Simulation summary

We ran r²SCAN with HSE06 band edges on F on O's site in BaSm2PtO5 [P4/mbm] (site 2b at 0 0 0.5) and found that its PL band width W(300 K) for hole capture by the 0 state is 0.70 eV.

We ran r²SCAN+rVV10 with HSE06 band edges on the O_Te defect in monoclinic Ga₂Te₃ [Cc] (site at 0.13 0.42 0.36, multiplicity 4, Wyckoff letter a) and found that its PL band width W(300 K) for hole capture by the -2 state is 0.30 eV.

When Ta on Y's site in Sr2YTaO6 [P21/c] is calculated with r²SCAN with HSE06 band edges (remark: further charges may be stable), the PL band width W(300 K) for hole capture by the +1 state is 0.68 eV.

When the Laᵢ defect in orthorhombic La₂TiO₅ [Pnma] is calculated with r²SCAN with HSE06 band edges (remark: further charges may be stable), the PL band width W(300 K) for hole capture by the +2 state is 0.60 eV.